Computed values

compound  symmetry  system  theory  electron mobility from full matrix elements, along the best axis [cm²/(V s)]  electron mobility in the basal plane [cm²/(V s)]  electron mobility along c, where the crystal is tetragonal, trigonal or hexagonal [cm²/(V s)]  weighted electron mobility, the mobility times the density-of-states mass to the power 3/2 [cm²/(V s)]  momentum relaxation time of electrons [fs]  size of the Seebeck coefficient with 10¹⁸ electrons per cm³, by that model [μV/K]
GaS  R3m  carriers: electrons  PBEsol, with HSE06's band energies  140  140  130  180  34  470